Simulation summary

| compound | symmetry | system | functional | remark | result |
|---|---|---|---|---|---|
| Sr2V0.25Ir0.75O4 | I4/mmm, #139 | random-alloy phase | r2SCAN+U | - | E_mix -20.2 meV atom⁻¹; ΔH_mix/[x(1 − x)] -0.754 eV per shared site; crystal density 6.89 g/cm3; excess volume relative to Vegard's law -0.5 % |
| Ce0.514Zr0.486O2 | Fm-3m, #225 | random-alloy phase | r2SCAN | - | E_mix 28.0 meV atom⁻¹; ΔH_mix/[x(1 − x)] 0.336 eV per shared site; crystal density 6.62 g/cm3; excess volume relative to Vegard's law 1.7 % |
| Bi0.125Sc0.875VO4 | I41/amd, #141 | random-alloy phase | r2SCAN | - | E_mix 9.0 meV atom⁻¹; ΔH_mix/[x(1 − x)] 0.496 eV per shared site; crystal density 4.15 g/cm3; excess volume relative to Vegard's law 0.1 % |
| CdSe0.75Te0.25 | P63mc | random alloy | r2SCAN+rVV10 | - | E_mix 8.5 meV atom⁻¹; ΔH_mix/[x(1 − x)] 0.090 eV per shared site; crystal density 5.66 g/cm3; excess volume relative to Vegard's law -0.2 % |
| Rh0.375Ge0.625Se | Pnma, #62 | random-alloy phase | r2SCAN+rVV10 | The cell didn't keep the structure that is given, since its atoms moved up to 0.9 Å from their sites, so its values are those of a distorted form | E_mix 4.0 meV atom⁻¹; ΔH_mix/[x(1 − x)] 0.034 eV per shared site; net spin moment ms 0.00 μ_B/atom; crystal density 6.72 g/cm3; excess volume relative to Vegard's law -5.4 % |
| In0.278Bi1.722Se3 | R-3m, #166 | random-alloy phase | r2SCAN+rVV10 | - | E_mix 3.1 meV atom⁻¹; ΔH_mix/[x(1 − x)] 0.064 eV per shared site; crystal density 7.30 g/cm3; excess volume relative to Vegard's law 0.2 % |
| Cu2Si0.25Ge0.75Se3 | Cc, #9 | random-alloy phase | r2SCAN | - | E_mix 0.3 meV atom⁻¹; ΔH_mix/[x(1 − x)] 0.008 eV per shared site; crystal density 5.52 g/cm3; excess volume relative to Vegard's law 0.0 % |
| PbSe0.886Te0.114 | Fm-3m, #225 | random-alloy phase | r2SCAN+rVV10 | - | E_mix 6.5 meV atom⁻¹; ΔH_mix/[x(1 − x)] 0.128 eV per shared site; crystal density 8.20 g/cm3; excess volume relative to Vegard's law 0.1 % |
| Rh0.25Ga1.75Se3 | Cc, #9 | random-alloy phase | r2SCAN | - | E_mix 50.9 meV atom⁻¹; ΔH_mix/[x(1 − x)] 1.162 eV per shared site; net spin moment ms 0.03 μ_B/atom; crystal density 5.09 g/cm3; excess volume relative to Vegard's law 1.8 % |
| YV0.375Ti0.625O3 | Pnma, #62 | random-alloy phase | r2SCAN+U | - | E_mix -5.1 meV atom⁻¹; ΔH_mix/[x(1 − x)] -0.109 eV per shared site; net spin moment ms 0.27 μ_B/atom; crystal density 5.36 g/cm3; excess volume relative to Vegard's law 0.3 % |
| La0.25Y0.75CoO3 | Pnma, #62 | random-alloy phase | r2SCAN+U | - | E_mix 30.3 meV atom⁻¹; ΔH_mix/[x(1 − x)] 0.807 eV per shared site; net spin moment ms 0.00 μ_B/atom; crystal density 6.12 g/cm3; excess volume relative to Vegard's law 6.1 % |
| Sr1.5Ba0.5ZnWO6 | Fm-3m, #225 | random-alloy phase | r2SCAN | The cell didn't keep the structure that is given, since the atoms of one kind of site moved 0.25 Å together, so its values are those of a distorted form | E_mix -1.9 meV atom⁻¹; ΔH_mix/[x(1 − x)] -0.051 eV per shared site; crystal density 7.11 g/cm3; excess volume relative to Vegard's law -0.1 % |
| Sn0.37Hf0.63Se2 | P-3m1 | random alloy | r2SCAN+rVV10 | - | E_mix 39.4 meV atom⁻¹; ΔH_mix/[x(1 − x)] 0.507 eV per shared site; crystal density 6.72 g/cm3; excess volume relative to Vegard's law 1.1 % |
| Sc1.5Y0.5O3 | Ia-3, #206 | random-alloy phase | r2SCAN | - | E_mix 24.4 meV atom⁻¹; ΔH_mix/[x(1 − x)] 0.325 eV per shared site; crystal density 4.21 g/cm3; excess volume relative to Vegard's law 0.1 % |
| BaAl2Ge1.5Si0.5 | I4/mmm, #139 | random-alloy phase | r2SCAN | - | E_mix -0.1 meV atom⁻¹; ΔH_mix/[x(1 − x)] -0.001 eV per shared site; crystal density 4.42 g/cm3; excess volume relative to Vegard's law 0.1 % |
| Ru0.25Ir0.75O2 | P42/mnm | random alloy | r2SCAN | - | E_mix -6.4 meV atom⁻¹; ΔH_mix/[x(1 − x)] -0.102 eV per shared site; net spin moment ms 0.00 μ_B/atom; crystal density 10.55 g/cm3; excess volume relative to Vegard's law -0.1 % |
| SnTe0.375S0.625 | Pnma, #62 | random-alloy phase | r2SCAN+rVV10 | - | E_mix 28.0 meV atom⁻¹; ΔH_mix/[x(1 − x)] 0.239 eV per shared site; crystal density 5.57 g/cm3; excess volume relative to Vegard's law 2.0 % |
| La0.5Y0.5NbO4 | C2/c | random alloy | r2SCAN | - | E_mix 10.2 meV atom⁻¹; ΔH_mix/[x(1 − x)] 0.244 eV per shared site; crystal density 5.71 g/cm3; excess volume relative to Vegard's law 0.0 % |
| HfSi1.5Ge0.5 | Cmcm | random alloy | r2SCAN | - | E_mix 9.6 meV atom⁻¹; ΔH_mix/[x(1 − x)] 0.076 eV per shared site; crystal density 8.57 g/cm3; excess volume relative to Vegard's law 0.1 % |
| Ba0.9Sr0.1MoO4 | I41/a | random alloy | r2SCAN | - | E_mix 2.2 meV atom⁻¹; ΔH_mix/[x(1 − x)] 0.144 eV per shared site; crystal density 4.89 g/cm3; excess volume relative to Vegard's law 0.0 % |
| Zn0.5Co0.5PtF6 | R-3, #148 | random-alloy phase | r2SCAN+U | - | E_mix 0.1 meV atom⁻¹; ΔH_mix/[x(1 − x)] 0.003 eV per shared site; net spin moment ms 0.19 μ_B/atom; crystal density 6.26 g/cm3; excess volume relative to Vegard's law 0.0 % |
| Cu0.254Al0.746 | Fm-3m | random alloy | r2SCAN | - | E_mix -48.8 meV atom⁻¹; ΔH_mix/[x(1 − x)] -0.257 eV per shared site; crystal density 4.12 g/cm3; excess volume relative to Vegard's law -0.4 % |
| VAlO3 | C2/c, #15 | random-alloy phase | r2SCAN+U | - | E_mix 36.7 meV atom⁻¹; ΔH_mix/[x(1 − x)] 0.367 eV per shared site; crystal density 4.47 g/cm3 |
| Y0.5Bi0.5VO4 | I41/amd | random alloy | r2SCAN | - | E_mix 3.3 meV atom⁻¹; ΔH_mix/[x(1 − x)] 0.080 eV per shared site; crystal density 5.29 g/cm3; excess volume relative to Vegard's law 0.0 % |
| Zn0.25Fe0.75V2O4 | I41/a | random alloy | r2SCAN+U | - | E_mix 2.1 meV atom⁻¹; ΔH_mix/[x(1 − x)] 0.078 eV per shared site; net spin moment ms 0.14 μ_B/atom; crystal density 4.92 g/cm3; excess volume relative to Vegard's law 0.1 % |
| Mg0.622Zn0.378Te | F-43m | random alloy | r2SCAN+rVV10 | - | E_mix 15.2 meV atom⁻¹; ΔH_mix/[x(1 − x)] 0.130 eV per shared site; crystal density 4.44 g/cm3; excess volume relative to Vegard's law 0.0 % |
| Sc1.875Al0.125Te3 | Fddd | random alloy | r2SCAN+rVV10 | - | E_mix 7.4 meV atom⁻¹; ΔH_mix/[x(1 − x)] 0.317 eV per shared site; crystal density 5.28 g/cm3; excess volume relative to Vegard's law 0.2 % |
| Pt0.254Ni0.746 | Fm-3m, #225 | random-alloy phase | r2SCAN | - | E_mix -49.5 meV atom⁻¹; ΔH_mix/[x(1 − x)] -0.261 eV per shared site; net spin moment ms 0.67 μ_B/atom; crystal density 12.96 g/cm3; excess volume relative to Vegard's law 2.9 % |
| Nb5SeTe3 | I4/m | random alloy | r2SCAN | - | E_mix 9.8 meV atom⁻¹; ΔH_mix/[x(1 − x)] 0.118 eV per shared site; crystal density 7.97 g/cm3; excess volume relative to Vegard's law 0.5 % |
| In0.75Mo0.25N | P63mc | random alloy | r2SCAN | The cell didn't keep the structure that is given, since its atoms moved up to 1.2 Å from their sites, so its values are those of a distorted form | E_mix 128.6 meV atom⁻¹; ΔH_mix/[x(1 − x)] 1.372 eV per shared site; net spin moment ms 0.07 μ_B/atom; crystal density 6.84 g/cm3; excess volume relative to Vegard's law 3.1 % |
| ZnGeP1.25As0.75 | I-42d, #122 | random-alloy phase | r2SCAN | - | E_mix 5.4 meV atom⁻¹; ΔH_mix/[x(1 − x)] 0.046 eV per shared site; crystal density 4.64 g/cm3; excess volume relative to Vegard's law -0.1 % |
| Ta0.767Hf0.233C | Fm-3m, #225 | random-alloy phase | r2SCAN | - | E_mix -18.0 meV atom⁻¹; ΔH_mix/[x(1 − x)] -0.201 eV per shared site; crystal density 14.04 g/cm3; excess volume relative to Vegard's law -0.3 % |